compound, space group, functional, result
Ta₄BeB₃, "Pmm2, No. 25", DFT-r2SCAN, unit cell volume 92.64 Å³; number of atoms in the cell 8
AgAlSe₂ (silver aluminum selenide), "P4₂/m, No. 84", OFR2, unit cell volume (8 atoms) 227.3 Å³; volume per atom 28.41 Å³
Fe₂Co₄AlZn, "P4/nmm, No. 129", DFT-r2SCAN, unit cell volume 181.5 Å³; number of atoms in the cell 16; volume per atom 11.35 Å³
ZrTiAu₈, "P4/m, No. 83", DFT-PBEsol, unit cell volume (10 atoms) 170.3 Å³